Calculations on monoclinic In3Cd3P3Se2S [Cm] with DFT-r2SCAN yield a unit cell volume (24 atoms) of 639.1 Å³.

Calculations on rhombohedral Ga6InN7 [R3m] with GFN1-xTB (tight binding) yield a volume of the unit cell (hexagonal axes) of 564.1 Å³ and a number of formula units Z of 3.

With DFT-r2SCAN, we obtain for FeBe4Al [F-43m] a volume of the unit cell of 217.7 Å³ and a number of atoms in the cell of 24.

With DFT-PBE, we obtain for monoclinic Ge2SiN4 [Pm] a cell volume V of 168.8 Å³ and a number of atoms in the cell of 14.

With PET-MAD-S 1.6 (machine-learned potential), we obtain for PdSn4 [Ccce] a cell volume V of 484.1 Å³ and a number of formula units Z of 4.

With DFT-PBE, we obtain for cubic UB6 [Pm-3m] a conventional cell volume (7 atoms) of 67.20 Å³.

Calculations on monoclinic Mo2WN3 [C2/m] with MACE-MPA-0 (machine-learned potential) yield a conventional cell volume of 238.4 Å³ and a number of atoms in the cell of 24.

Calculations on Ga2AlAs2Sb5 [R3m] with MACE-MPA-0 (machine-learned potential) yield a unit-cell volume (hexagonal axes) of 909.6 Å³ and a number of atoms in the cell of 30.

Calculations on orthorhombic CaHSeI [Ima2] with DFT-r2SCAN yield a unit cell volume (Z = 4) of 482.7 Å³.

Calculations on MgZn4O5 [I4/mmm] with DFT-HSE06 yield a unit cell volume of 193.5 Å³ and a number of formula units Z of 2.

With DFT-PBEsol, we obtain for HfZrO4 (HZO) [Cmmm] a cell volume (12 atoms) of 151.1 Å³ and a volume per atom of 12.59 Å³.

Calculations on monoclinic SnSrRaO4 [C2/m] with DFT-r2SCAN yield a conventional cell volume (28 atoms) of 453.3 Å³.

Calculations on orthorhombic Hf2SiGe [Pmn21] with DFT-r2SCAN yield a unit cell volume of 140.1 Å³ and a number of formula units Z of 2.

Calculations on orthorhombic SiSe (silicon monoselenide) [Cmc21] with r2SCAN+rVV10 yield a volume of the conventional unit cell of 195.3 Å³ and a number of formula units Z of 4.

With DFT-r2SCAN, we obtain for hexagonal Sc2GeTe [P63/mmc] a unit cell volume of 187.9 Å³ and a number of formula units Z of 2.

With DFT-r2SCAN, we obtain for tetragonal Al4PtCa2Ge2 [I4/mmm] a cell volume (Z = 2) of 358.7 Å³.

Calculations on orthorhombic Ta11ZrGe24 [C222] with DFT-r2SCAN yield a volume of the unit cell of 1165 Å³, a number of atoms in the cell of 72 and a volume per atom of 16.18 Å³.

With DFT-PBEsol, we obtain for tetragonal AgLi5Y4La2 [I4/mmm] a unit-cell volume (Z = 2) of 606.6 Å³.

Calculations on rhombohedral Ru4Ge3Si [R3] with PET-MAD-S 1.6 (machine-learned potential) yield a conventional cell volume (hexagonal axes) of 338.5 Å³ and a number of formula units Z of 3.

With DFT-r2SCAN, we obtain for SnSi7 [Amm2] a unit cell volume of 347.8 Å³ and a number of formula units Z of 2.

Calculations on NaCl-type strontium oxide with SevenNet-0+D3(BJ) (machine-learned potential) yield a volume of the conventional unit cell (Z = 4) of 137.6 Å³.

With DFT-PBEsol, we obtain for orthorhombic Ge3S2Se [Immm] a volume of the conventional unit cell (12 atoms) of 238.1 Å³.

Calculations on rhombohedral Nb3TaLi2Na2O12 [R3] with MACE-MPA-0 (machine-learned potential) yield a cell volume V (hexagonal axes) of 714.0 Å³, a number of formula units Z of 3 and a volume per atom of 11.90 Å³.

With DFT-PBEsol, we obtain for zinc-blende indium phosphide a unit-cell volume (Z = 4) of 203.1 Å³.